- Th2Al7 (Pbam): r²SCAN unscreened plasma frequency 3.57 eV, Fermi velocity vF (rms) 5.10 ×10⁵ m/s, figure of merit ρ0λ 21.0 ×10⁻¹⁶ Ω m², ħω_p,min 3.41 eV, ωp,max 3.67 eV, best-axis ρλ 19.5 ×10⁻¹⁶ Ω m²
- IrCuAu (P4/nmm): r²SCAN calculated band-gap energy (incl. SOC) 0.00 eV
- Bi14Mg3Ni5As2O48 (Cmmm): r2SCAN+U compression modulus 155 GPa
- PtCuGa4 (P4/mmm): r²SCAN Pt 5d projected DOS at the Fermi level (states/eV per Pt atom) 0.20, Cu 3d projected DOS at the Fermi level (states/eV per Cu atom) 0.095, Ga 4s projected DOS at the Fermi level (states/eV per Ga atom) 0.071, Ga 4p projected DOS at the Fermi level (states/eV per Ga atom) 0.32